Q: What does r2SCAN meta-GGA give for kesterite copper magnesium tin selenide (at 300 K)?
A: The median free path (heat carriers) is 170 nm, the median speed (heat carriers) is 2.2 km/s and the median lifetime (heat carriers) is 62 ps.

Q: What does r2SCAN meta-GGA give for BiMgO5As (P-1) (at 600 K)?
A: The median free path (heat carriers) is 22 nm, the median speed (heat carriers) is 2.3 km/s and the median lifetime (heat carriers) is 8.1 ps.

Task: estimate the r2SCAN+rVV10 result for In4Se3S2 (C2/m) (at 300 K).
Answer: median free path (heat carriers) 17 nm, median speed (heat carriers) 1.8 km/s and median lifetime (heat carriers) 8.1 ps

Task: estimate the r2SCAN meta-GGA result for bismuth titanate (Cc) (at 300 K).
Answer: median free path (heat carriers) 0.69 nm, median speed (heat carriers) 1.4 km/s and median lifetime (heat carriers) 0.74 ps

Q: What does r2SCAN meta-GGA give for samarium oxysulfide (P-3m1) (at 300 K)?
A: The median free path (heat carriers) is 70 nm, the median speed (heat carriers) is 2.7 km/s and the median lifetime (heat carriers) is 24 ps.

Q: What does r2SCAN meta-GGA give for the strontium hafnium tungsten oxide SrHfWO6 (P-31c) (at 300 K)?
A: The median free path (heat carriers) is 27 nm, the median speed (heat carriers) is 2.3 km/s and the median lifetime (heat carriers) is 9.7 ps.

Task: estimate the r2SCAN meta-GGA result for AuInCr4S8 (F-43m) (at 600 K).
Answer: median free path (heat carriers) 4.6 nm, median speed (heat carriers) 2.1 km/s and median lifetime (heat carriers) 2.7 ps

Q: What does r2SCAN+U give for YCrO3 (Pnma) (at 600 K)?
A: The median free path (heat carriers) is 27 nm, the median speed (heat carriers) is 3.8 km/s and the median lifetime (heat carriers) is 5.9 ps.

Task: estimate the r2SCAN+rVV10 result for SiS2 (P21/c) (at 300 K).
Answer: median free path (heat carriers) 22 nm, median speed (heat carriers) 2.2 km/s and median lifetime (heat carriers) 8.7 ps

Task: estimate the r2SCAN+U result for the calcium zinc nickel fluoride CaZnNiF6 (P42nm) (at 300 K).
Answer: median free path (heat carriers) 9.8 nm, median speed (heat carriers) 2.6 km/s and median lifetime (heat carriers) 3.5 ps

Q: What does r2SCAN+U give for MgCr2O4 (Cmcm) (at 600 K)?
A: The median free path (heat carriers) is 12 nm, the median speed (heat carriers) is 4.5 km/s and the median lifetime (heat carriers) is 2.1 ps.

Q: What does r2SCAN meta-GGA give for Sr4SnO6 (R-3c) (at 600 K)?
A: The median free path (heat carriers) is 9.9 nm, the median speed (heat carriers) is 2.8 km/s and the median lifetime (heat carriers) is 2.9 ps.

Task: estimate the r2SCAN+U+rVV10 result for the nickel hafnium chloride NiHfCl6 (P-31c) (at 300 K).
Answer: median free path (heat carriers) 23 nm, median speed (heat carriers) 1.9 km/s and median lifetime (heat carriers) 11 ps

Task: estimate the r2SCAN meta-GGA result for niobium arsenide (I41md) (at 600 K).
Answer: median free path (heat carriers) 29 nm, median speed (heat carriers) 3.0 km/s and median lifetime (heat carriers) 11 ps

Q: What does r2SCAN meta-GGA give for BaGe7P12 (R-3) (at 600 K)?
A: The median free path (heat carriers) is 19 nm, the median speed (heat carriers) is 2.2 km/s and the median lifetime (heat carriers) is 8.5 ps.

Task: estimate the r2SCAN meta-GGA result for tetragonal inverse spinel magnesium orthostannate (at 600 K).
Answer: median free path (heat carriers) 80 nm, median speed (heat carriers) 3.9 km/s and median lifetime (heat carriers) 14 ps